DFT-HSE06 predicts that Ti$_4$AlCN$_2$ (P6$_3$/mmc) has an energy of formation of -1.38 eV/atom.

r²SCAN+rVV10 gives PbSb$_2$Te$_4$ (R-3m) an energy of formation of -0.23 eV/atom.

LAK predicts that zinc-blende boron antimonide has an energy of formation of 0.34 eV/atom.

r²SCAN+rVV10 gives GeSi$_2$P$_4$ (P-1) an energy of formation of -0.12 eV/atom.

DFT-PBEsol predicts that Ca$_2$CdZnSe$_2$S$_2$ (Pm) (2 + 2 superlattice) has an energy of formation of -1.17 eV/atom.

DFT-r2SCAN gives Ti3RuAl2N2 (P3m1) an energy of formation of -0.92 eV/atom.

BEEF-vdW gives Hg$_3$Zn$_2$S$_2$Te$_3$ (Imm2) an energy of formation of -0.24 eV/atom.

DFT-PBEsol predicts that W$_2$Ta$_2$Si$_7$Ge (I4mm) has an energy of formation of -0.44 eV/atom.